First-principles data

## Ga2 Ge1 Te1 in Pmc21
r²SCAN+rVV10 results
magnetic moment: 0.00 μB/formula unit

## Mg1 Na2 S4 Sn1 in P2/m
r2SCAN results
total spin moment: 0.00 μB/formula unit

## Sr2MgMoO6 (strontium magnesium molybdate) in I4/m
r2SCAN results
magnetic moment: 0.00 μB/formula unit

## Fe5CoNi2 in Cmm2
PBEsol results
remark: another spin order may be lower
total spin moment: 14.63 μB/formula unit

## Mn1 P1 Rb1 in P4/nmm
HSE06 results
magnetic moment per formula unit: 0.00 μB

## Cr1 O4 Rh1 in Cmmm
r²SCAN+U results
magnetic moment per formula unit: 1.10 μB

## C2 Co1 Lu1 in Amm2
HSE06+D3 results
total spin moment per formula unit: 0.00 μB

## Cu3 Li3 Mn2 O10 in C2/m
r²SCAN+U results
total magnetic moment per formula unit: 0.00 μB

## B6 O12 Rb1 Ta1 in R-3c
r2SCAN results
magnetic moment: 0.00 μB per formula unit

## Pt1 Y8 in P-62m
r2SCAN results
net moment per formula unit: 1.12 μB

## C1 Mo1 N3 Ta1 Ti2 in P3m1
PBE results
remark: another spin order may be lower
magnetic moment: 1.28 μB per formula unit

## Bi2 O5 Sr2 in P21/m
r2SCAN results
net moment: 0.00 μB/formula unit

## Co2 Ni1 Pd1 in P-6m2
PBEsol results
remark: another spin order may be lower
net moment: 4.62 μB/formula unit

## Al1 Mg1 N3 Sr2 in P-1
r2SCAN results
magnetic moment: 0.00 μB per formula unit

## BaBiSb in P21/m
r2SCAN results
magnetic moment: 0.00 μB/formula unit

## TiF4 (titanium tetrafluoride) in I-4
r2SCAN results
magnetic moment per formula unit: 0.00 μB